First-principles data

When zirconium vanadium nickel germanide (Zr2VNiGe2) [P-4m2, tetragonal] is calculated with MS-PBEl (remark: another spin order may be lower), the net moment is 1.48 μB/formula unit.
When Ca3Co2O6 [R-3c] is calculated with v2-sregTM (remark: another spin order may be lower), the net moment is 3.73 μB/formula unit.
When B19 PdTi [Pmma, orthorhombic] is calculated with revPBE+D3, the net moment is 0.00 μB/formula unit.
We ran r2SCAN on manganese silver phosphide (MnAg2P2) [P-3m1, trigonal] and found that its net moment is 3.33 μB/formula unit.
We ran vdW-DF3-opt2 on LuOI [P4/nmm, tetragonal] and found that its net moment is 0.00 μB/formula unit.
We ran r2SCAN on RbFeO2 [Ama2] and found that its net moment is 0.00 μB/formula unit.
When iron antimonide (FeSb) [Cmcm, orthorhombic] is calculated with rSCAN, the net moment is 0.00 μB/formula unit.
When lithium copper aluminum sulfide (LiCuAl2S4) [P21, monoclinic] is calculated with r2SCAN, the net moment is 0.00 μB/formula unit.
We ran r2SCAN+U on Mg30TiVO32 [P4/mmm] and found that its net moment is 1.00 μB/formula unit.
When CaCuInTe3 [P1] is calculated with r2SCAN+rVV10, the net moment is 0.00 μB/formula unit.
We ran r2SCAN+rVV10 on Cu2SiTe3 [Cmc21, orthorhombic] and found that its net moment is 0.00 μB/formula unit.
We ran r2SCAN+rVV10 on PuCsGeS3 [P21/m, monoclinic] and found that its net moment is 5.00 μB/formula unit.
When Ca2TiReO6 [P21/c] is calculated with r2SCAN+U, the net moment is 0.00 μB/formula unit.
When sodium tin oxide (Na2Sn3O7) [C2/m, monoclinic] is calculated with r2SCAN+rVV10, the net moment is 0.00 μB/formula unit.
We ran PBE on KRuHf2O6 [C2/m] (remark: another spin order may be lower) and found that its net moment is 1.0 μB/formula unit.
When V2WS4Se2 [P3m1, trigonal] is calculated with LDA, the net moment is 1.35 μB/formula unit.